Calculated properties

With r2SCAN meta-GGA, we obtain for La2ScHfAs4 (space group P2/m) (remark: metallic, and in good metals electrons carry most of the heat) a B/G ratio of 1.62, a longitudinal sound velocity of 4.87 km s⁻¹, a transverse elastic wave velocity v_t of 2.83 km s⁻¹, an average speed of sound of 3.14 km s⁻¹, a Θ_D of 322 K and a minimum phonon thermal conductivity of 0.70 W/m·K. With r²SCAN+U+rVV10, we obtain for FeICl5 (space group C2/c) an energy above the convex hull of 154 meV/atom, a D_calc of 2.84 g/cc and a formation energy per atom including spin-orbit coupling of -0.561 eV/atom. Calculations on rock salt praseodymium bismuthide with r²SCAN + spin-orbit coupling (remark: The undoped crystal's own electrons and holes change the coefficient by 10 μV/K or more up to 10²⁰ per cm³ at 300 K, up to 10²¹ at 600 K and up to 10²¹ at 900 K, and the second set's often at heavier doping and lower temperature too. Those values, of which some even have their sign reversed, hang on the overlap, and on giving electrons and holes the same relaxation time. r2SCAN can close a real gap. In the DFT code and without spin-orbit coupling, HSE06 gives these bands no gap) yield an undoped thermopower S at 300 K with relaxation time inversely proportional to the DOS of -7 uV/K, an undoped thermopower S at 600 K with relaxation time inversely proportional to the DOS of -3 uV/K and an undoped thermopower S at 900 K with relaxation time inversely proportional to the DOS of 3 uV/K. Calculations on 4H SiC(0001)A with an orthorhombic Zn2SnO4(101) [spinel (111)] overlayer with r²SCAN+rVV10 yield a work per unit area to separate the interface into two free surfaces of 5.16 J/m2 and a shortest nearest-neighbour distance across the interface of 1.71 angstrom. With BEEF-vdW, we obtain for BaMgCu2P2 (space group P-3m1) (-1% biaxial strain in the (11-20) plane) an atomic volume of 18.9 Å^3/atom. With GW (G0W0 from PBEsol), we obtain for TlCdRhCl6 (space group P312) (+0.5% biaxial strain in the (10-10) plane) a calculated bandgap of 3.23 eV. With r²SCAN+U, we obtain for V(OH)3 (space group P-1) a magnetic moment per atom of 0.29 μ_B/atom. With HSE06 hybrid DFT, we obtain for Hf2SSeTe2 (space group P3m1) (remark: doubtful) a calculated min. direct gap of 1.176 eV. With HSE06 + spin-orbit coupling, we obtain for holes in barium disilicate (space group Pnma) a thermoelectric power (TEP) at 600 K with doping of 1e+18 per cubic centimetre of 818 uV/K, a thermoelectric power (TEP) at 600 K with doping of 1e+19 per cubic centimetre of 620 uV/K, a thermoelectric power (TEP) at 600 K with doping of 1e+20 per cubic centimetre of 422 uV/K and a thermoelectric power (TEP) at 600 K with doping of 1e+21 per cubic centimetre of 224 uV/K. With HSE06 hybrid DFT, we obtain for CoSi(BO3)2 (space group R-3) a calculated direct band gap of 5.02 eV. Calculations on SrMg14CoO16 (space group Pmmm) with r²SCAN+U yield an average QTAIM charge of Sr of 1.46 e, an average QTAIM charge of Mg of 1.74 e, an average QTAIM charge of Co of 1.31 e and an average QTAIM charge of O of -1.70 e. With PBEsol+D3(BJ), we obtain for CI3F (space group Pnma) (remark: doubtful) an effective mass of electrons of 1.31 m_e.